Computed values

* LiCaSb (Pnma): r2SCAN+rVV10 calculated density 3.86 g cm⁻³, energy relative to competing phases -89 meV per atom, cohesive energy 3.32 eV per atom